Computed values

| formula | symmetry | method | ratio of the lowest phonon gap's upper edge to its lower (1 if there is no gap) by a learned potential | zero-point energy by a learned potential [meV per atom] | vibrational entropy at 298 K by a learned potential [J/(mol K)] |
|---|---|---|---|---|---|
| monoclinic Sr2Mg3S5 | C2/m, monoclinic | PET-MAD, harmonic, on a structure that the potential relaxed and DFT didn't | 1 | 37.1 | 296 |
| orthorhombic Ti2(CN2)N2 | Immm, orthorhombic | PET-MAD, harmonic, on a structure that the potential relaxed and DFT didn't | 1.58 | 96.7 | 103.6 |